C₃H₉Cl₂PPt in No. 14 by r2SCAN+rVV10 => average Bader volume per Pt atom 24.1 Å³, average Bader volume per C atom 12.6 Å³, average Bader volume per P atom 8.4 Å³, average Bader volume per H atom 6.5 Å³, average Bader volume per Cl atom 29.7 Å³
YScSb2 in R-3m by r2SCAN+rVV10 => average Bader volume per Y atom 16.6 Å³, average Bader volume per Sc atom 12.4 Å³, average Bader volume per Sb atom 40.1 Å³
NiRh₄CuIn₂ in No. 123 by DFT (r2SCAN) => average Bader volume per Ni atom 11.3 Å³, average Bader volume per Rh atom 16.6 Å³, average Bader volume per Cu atom 11.4 Å³, average Bader volume per In atom 13.8 Å³
La3AlO6 in Cmc21 by DFT (r2SCAN) => average Bader volume per La atom 18.7 Å³, average Bader volume per Al atom 3.7 Å³, average Bader volume per O atom 15.9 Å³
Sc₂Ru₂Al in No. 71 by DFT (r2SCAN) => average Bader volume per Sc atom 11.2 Å³, average Bader volume per Ru atom 27.6 Å³, average Bader volume per Al atom 10.2 Å³
Ca₄AgCd₃ in No. 166 by DFT (r2SCAN) => average Bader volume per Ca atom 15.8 Å³, average Bader volume per Ag atom 37.7 Å³, average Bader volume per Cd atom 38.7 Å³
BaCuSnSb in Cmcm by r2SCAN+rVV10 => average Bader volume per Ba atom 27.2 Å³, average Bader volume per Cu atom 18.1 Å³, average Bader volume per Sn atom 27.6 Å³, average Bader volume per Sb atom 35.1 Å³
Mn₂TaO₅ in No. 63 by r2SCAN+U => average Bader volume per Mn atom 9.5 Å³, average Bader volume per Ta atom 9.5 Å³, average Bader volume per O atom 14.7 Å³